r2SCAN gives AlCuZr [Imm2, No. 44] an ε$_{2}$ at 3 eV excluding the intraband (Drude) term of 11 and an ε$_{2}$ at 5 eV excluding the intraband (Drude) term of 12.
r2SCAN gives RuSrZn$_{3}$ [C2/m, No. 12] an ε$_{2}$ at 3 eV excluding the intraband (Drude) term of 11 and an ε$_{2}$ at 5 eV excluding the intraband (Drude) term of 5.8.